Computed values

At the DFT-PBEsol level, YbAg4 (I4/m) shows a PBEsol band gap excluding f states (at the Hubbard-I valence) of 0.0 eV.